| Formula | Space group | Theory | Remark | Result |
|---|---|---|---|---|
| La2O2Te | I4/mmm | PBEsol | - | cell volume 215.8 Å³; number of atoms in the cell 10; volume per atom 21.58 Å³ |
| Mo12NiPtGa2 | Fm-3 | r2SCAN | - | volume of the conventional unit cell 962.8 Å³; number of atoms in the cell 64 |
| Pt3Pd2 | P-3m1 | PBEsol | - | conventional cell volume 74.17 Å³; number of atoms in the cell 5 |
| Al2B2N5Y | Imm2 | PBEsol | - | volume of the conventional unit cell (20 atoms) 188.3 Å³; volume per atom 9.415 Å³ |
| AgAlAu2 | P6_3/mmc | SOGGA | - | unit cell volume (8 atoms) 137.9 Å³ |
| Cs2S3Sn | C2/c | r2SCAN | - | unit cell volume (24 atoms) 824.6 Å³; volume per atom 34.36 Å³ |
| BaScPdCd | R3m | MACE-MPA-0 (machine-learned potential) | - | unit cell volume (hexagonal axes) 359.7 Å³; number of formula units Z 3; volume per atom 29.98 Å³ |
| OsReSi2Zr3 | I4_1md | r2SCAN | - | volume of the conventional unit cell (Z = 4) 478.8 Å³ |
| MgNi2P2 | Fmmm | OFR2 | - | cell volume 260.8 Å³; number of formula units Z 4 |
| KMnNaO10Si4 | P-1 | r2SCAN+U | - | unit cell volume 474.3 Å³; number of formula units Z 2 |
| MnPd | P4/mmm | LDA | doubtful: the run may have ended in a false, metastable or unconverged electronic or spin state | unit cell volume (2 atoms) 26.45 Å³ |
| Al6AsBSb6 | R3m | PET-OMAD-S (machine-learned potential) | - | unit cell volume (hexagonal axes) 1115 Å³; number of atoms in the cell 42; volume per atom 26.55 Å³ |
| CNb3Zr | Pnma | LDA | - | volume of the conventional unit cell (20 atoms) 308.6 Å³ |
| stannite-type Cu2HgSiTe4 | - | r2SCAN+rVV10 | - | volume of the conventional unit cell 440.6 Å³; number of atoms in the cell 16 |
| Cs2S4Zn3 | P2/c | HSE06 | - | unit cell volume 472.7 Å³; number of formula units Z 2 |
| Br6Cd2Mn | P-31m | r2SCAN+rVV10 | - | cell volume 252.4 Å³; number of formula units Z 1 |
| tetragonal LaO4V | - | BEEF-vdW | - | unit cell volume (Z = 4) 376.8 Å³; volume per atom 15.70 Å³ |
| CaLaIrIn | Amm2 | BLYP | - | unit-cell volume (8 atoms) 227.3 Å³ |
| AlSe2SiZr2 | P-4m2 | r2SCAN | - | unit cell volume 114.8 Å³; number of formula units Z 1 |
| F6GeHg3S2 | P-3m1 | r2SCAN+rVV10 | - | volume of the unit cell (Z = 1) 213.8 Å³ |
| F6FeMgRb | Imma | r2SCAN+U | - | unit cell volume 545.0 Å³; number of atoms in the cell 36 |
| NbTa2 | P4/nmm | PBEsol | - | unit cell volume 105.7 Å³; number of atoms in the cell 6 |
| N3TaZn2 | Cmc2_1 | r2SCAN | - | unit-cell volume 302.9 Å³; number of formula units Z 4 |
| As2Mg2Sr | P-3m1 | r2SCAN | - | cell volume (Z = 1) 125.2 Å³; volume per atom 25.04 Å³ |